Calculated properties

* Ba4Se3S (space group R-3m), holes: r2SCAN with spin–orbit coupling max. power factor/τ (Seebeck magnitude ≥ 100 μV/K, T = 300 K) 8.7 ×10¹⁰ W/(m K² s)
* BiMg2ScO6 (space group R3), electrons: HSE06 with spin–orbit coupling max. power factor/τ (T = 300 K) 2.9 ×10¹⁰ W/(m K² s), max. power factor/τ (T = 600 K) 7.5 ×10¹⁰ W/(m K² s), max. power factor/τ (T = 900 K) 13 ×10¹⁰ W/(m K² s)
* K$_2$CdPb (space group Cmcm), n-type conduction: r2SCAN with spin–orbit coupling (remark: The undoped crystal's own electrons and holes change the coefficient by 10 μV/K or more up to 10¹⁸ per cm³ at 300 K, up to 10¹⁹ at 600 K and up to 10²⁰ at 900 K, and the second set's often at heavier doping and lower temperature too. Those values hang on the gap, and on giving electrons and holes the same relaxation time. r2SCAN usually makes a gap too narrow. HSE06 gives these bands a gap of 0.36 eV) max. power factor/τ (T = 300 K) 9.4 ×10¹⁰ W/(m K² s), max. power factor/τ (T = 600 K) 26 ×10¹⁰ W/(m K² s), max. power factor/τ (T = 900 K) 39 ×10¹⁰ W/(m K² s)
* K$_4$CdAs$_2$ (space group R$\bar{3}$m), p-type carriers: HSE06 with spin–orbit coupling max. power factor/τ (T = 300 K) 16 ×10¹⁰ W/(m K² s), max. power factor/τ (T = 600 K) 17 ×10¹⁰ W/(m K² s), max. power factor/τ (T = 900 K) 17 ×10¹⁰ W/(m K² s)
* orthorhombic Ga2Se3 (space group Imm2), holes: r2SCAN with spin–orbit coupling (remark: The undoped crystal's own electrons and holes change the coefficient by 10 μV/K or more up to 10¹⁸ per cm³ at 900 K, and the second set's often at heavier doping and lower temperature too. Those values hang on the gap, and on giving electrons and holes the same relaxation time. r2SCAN usually makes a gap too narrow. HSE06 gives these bands a gap of 1.61 eV) max. power factor/τ (T = 300 K) 10 ×10¹⁰ W/(m K² s), max. power factor/τ (T = 600 K) 24 ×10¹⁰ W/(m K² s), max. power factor/τ (T = 900 K) 35 ×10¹⁰ W/(m K² s)
* Hf$_2$Ru$_3$Sb$_2$ (space group R3m), p-type carriers: r2SCAN with spin–orbit coupling (remark: The undoped crystal's own electrons and holes change the coefficient by 10 μV/K or more up to 10¹⁸ per cm³ at 600 K and up to 10¹⁹ at 900 K, and the second set's often at heavier doping and lower temperature too. Those values hang on the gap, and on giving electrons and holes the same relaxation time. HSE06 gives these bands a gap of 1.05 eV) max. power factor/τ (T = 300 K) 7.8 ×10¹⁰ W/(m K² s), max. power factor/τ (T = 600 K) 24 ×10¹⁰ W/(m K² s), max. power factor/τ (T = 900 K) 43 ×10¹⁰ W/(m K² s)
* YMoN$_3$ (space group Ama2), p-type carriers: r2SCAN with spin–orbit coupling (remark: The undoped crystal's own electrons and holes change the coefficient by 10 μV/K or more up to 10¹⁸ per cm³ at 900 K, and the second set's often at heavier doping and lower temperature too. Those values hang on the gap, and on giving electrons and holes the same relaxation time. r2SCAN usually makes a gap too narrow. HSE06 gives these bands a gap of 1.98 eV) max. power factor/τ (T = 300 K) 33 ×10¹⁰ W/(m K² s), max. power factor/τ (T = 600 K) 52 ×10¹⁰ W/(m K² s), max. power factor/τ (T = 900 K) 57 ×10¹⁰ W/(m K² s)
* RbCu2VS4 (space group Ama2), holes: HSE06 with spin–orbit coupling max. power factor/τ (T = 300 K) 18 ×10¹⁰ W/(m K² s), max. power factor/τ (T = 600 K) 36 ×10¹⁰ W/(m K² s), max. power factor/τ (T = 900 K) 45 ×10¹⁰ W/(m K² s)
* Bi$_4$GeS$_7$ (space group Cm), p-type carriers: r2SCAN with spin–orbit coupling (remark: The undoped crystal's own electrons and holes change the coefficient by 10 μV/K or more up to 10¹⁹ per cm³ at 600 K and up to 10²⁰ at 900 K, and the second set's often at heavier doping and lower temperature too. Those values, of which some even have their sign reversed, hang on the gap, and on giving electrons and holes the same relaxation time. r2SCAN usually makes a gap too narrow. HSE06 gives these bands a gap of 0.56 eV) max. power factor/τ (T = 300 K) 15 ×10¹⁰ W/(m K² s), max. power factor/τ (T = 600 K) 24 ×10¹⁰ W/(m K² s), max. power factor/τ (T = 900 K) 25 ×10¹⁰ W/(m K² s)
* Ag$_2$ZnSiO$_4$ (space group I$\bar{4}$), p-type carriers: r2SCAN with spin–orbit coupling (remark: The undoped crystal's own electrons and holes change the coefficient by 10 μV/K or more up to 10¹⁸ per cm³ at 600 K and up to 10¹⁹ at 900 K, and the second set's often at heavier doping and lower temperature too. Those values, of which some even have their sign reversed, hang on the gap, and on giving electrons and holes the same relaxation time. r2SCAN usually makes a gap too narrow. HSE06 gives these bands a gap of 2.06 eV) max. power factor/τ (T = 300 K) 26 ×10¹⁰ W/(m K² s), max. power factor/τ (T = 600 K) 33 ×10¹⁰ W/(m K² s), max. power factor/τ (T = 900 K) 33 ×10¹⁰ W/(m K² s)
* disodium chromate (space group Cmcm), p-type carriers: r2SCAN with spin–orbit coupling max. power factor/τ (T = 300 K) 9.4 ×10¹⁰ W/(m K² s), max. power factor/τ (T = 600 K) 18 ×10¹⁰ W/(m K² s), max. power factor/τ (T = 900 K) 19 ×10¹⁰ W/(m K² s)
* LiBaZr$_2$F$_{11}$ (space group I4/m), p-type carriers: HSE06 with spin–orbit coupling (remark: The holes are so heavy that they may hop rather than move in bands, which the calculation assumes) max. power factor/τ (T = 300 K) 5.4 ×10¹⁰ W/(m K² s), max. power factor/τ (T = 600 K) 4.8 ×10¹⁰ W/(m K² s), max. power factor/τ (T = 900 K) 4.5 ×10¹⁰ W/(m K² s)